Simulation summary

| crystal | symmetry | functional | result |
|---|---|---|---|
| CCoTS | No. 42 | WC | cell volume (Z = 4) 608.6 Å³; volume per atom 19.02 Å³ |
| Ga$_{2}$NP | No. 187 | PBE+D3(BJ) | unit cell volume 78.14 Å³; number of formula units Z 1 |
| KAgO | No. 139 | r²SCAN | unit cell volume 527.0 Å³; number of formula units Z 8 |
| TiF$_{2}$Cl$_{2}$ | No. 65 | rev-vdW-DF2 | volume of the unit cell (Z = 2) 227.4 Å³ |
| KSrAu$_{2}$Al$_{2}$ | No. 8 | PBE | unit cell volume 302.2 Å³; number of formula units Z 2; volume per atom 25.18 Å³ |
| NH$_{4}$(HF)$_{4}$F | No. 88 | r2SCAN+rVV10 | volume of the conventional unit cell (56 atoms) 507.4 Å³ |
| r-BN | R3m | r2SCAN+rVV10 | volume of the conventional unit cell (hexagonal axes, Z = 3) 52.86 Å³; volume per atom 8.810 Å³ |
| BaSrWMoO8 | I-4 | HSE06 | unit-cell volume (24 atoms) 381.1 Å³; volume per atom 15.88 Å³ |
| Hf9Hg5C8 | P-3m1 | r²SCAN | unit cell volume (Z = 1) 348.9 Å³ |
| lithium hexafluoroarsenate(V) | No. 148 | r²SCAN | unit cell volume (hexagonal axes) 269.8 Å³; number of formula units Z 3; volume per atom 11.24 Å³ |
| vacancy-ordered double perovskite cesium hexabromohafnate | No. 225 | SCAN | conventional cell volume (36 atoms) 1291 Å³ |
| Li2LaGe2 | I4/mmm | r²SCAN | unit cell volume 205.8 Å³; number of formula units Z 2 |